trigonal Ta<sub>3</sub>NaRb<sub>2</sub>O<sub>9</sub> (P-3m1, No. 164) was studied in SevenNet-0 (machine-learned potential), where its volume of the conventional unit cell (15 atoms) equals 198.2 Å³.
LaScAs (I4/mmm) was studied in PBE, where its volume of the conventional unit cell equals 301.9 Å³ and its number of atoms in the cell equals 12.
cubic CoMoW<sub>2</sub> (Fm-3m, No. 225) was studied in EAM (force field), where its volume of the conventional unit cell equals 240.8 Å³ and its number of formula units Z equals 4.
Within WC, InAlN2 (R-3m) is found to have a volume of the conventional unit cell (hexagonal axes) of 125.5 Å³ and a number of atoms in the cell of 12.
orthorhombic Pb<sub>3</sub>Rh<sub>5</sub> (Cmmm, No. 65) was studied in N12, where its volume of the conventional unit cell (Z = 2) equals 272.8 Å³.
Within PET-OMAD-S (machine-learned potential), trigonal MoTi<sub>4</sub>ZrN<sub>6</sub> (P3m1, No. 156) is found to have a volume of the conventional unit cell (12 atoms) of 117.3 Å³.
Within PBEsol, WSe3 (P6/mmm) is found to have a volume of the conventional unit cell of 381.3 Å³, a number of atoms in the cell of 12 and a volume per atom of 31.78 Å³.
Within B3LYP, orthorhombic Tb<sub>2</sub>Ba<sub>3</sub>P<sub>4</sub>S<sub>16</sub> (Pbcn, No. 60) is found to have a volume of the conventional unit cell (Z = 4) of 2729 Å³.
orthorhombic MoNbInO<sub>7</sub> (Pca2<sub>1</sub>, No. 29) was studied in r²SCAN+rVV10, where its volume of the conventional unit cell equals 487.2 Å³ and its number of formula units Z equals 4.
Within PBEsol, cubic AlCuIr<sub>2</sub> (Fm-3m, No. 225) is found to have a volume of the conventional unit cell of 208.9 Å³ and a number of atoms in the cell of 16.
rhombohedral Sn<sub>2</sub>AlNaO<sub>6</sub> (R3, No. 146) was studied in SevenNet-0 (machine-learned potential), where its volume of the conventional unit cell (hexagonal axes, 30 atoms) equals 349.3 Å³ and its volume per atom equals 11.64 Å³.
tetragonal PdCu<sub>3</sub>O<sub>3</sub> (P4<sub>1</sub>22, No. 91) was studied in r²SCAN+U+rVV10, where its volume of the conventional unit cell equals 346.9 Å³ and its number of formula units Z equals 4.
InBi (F-43m) was studied in HSE06, where its volume of the conventional unit cell (8 atoms) equals 307.0 Å³ and its volume per atom equals 38.38 Å³.
orthorhombic Fe<sub>4</sub>Sc<sub>3</sub>Ge<sub>2</sub>Si<sub>2</sub> (Immm, No. 71) was studied in r²SCAN, where its volume of the conventional unit cell equals 336.6 Å³ and its number of formula units Z equals 2.
hexagonal PtSrB (P-6m2, No. 187) was studied in PBEsol, where its volume of the conventional unit cell (Z = 1) equals 55.89 Å³.
orthorhombic TiWO<sub>4</sub> (Cmmm, No. 65) was studied in PBE+U, where its volume of the conventional unit cell (Z = 2) equals 135.3 Å³.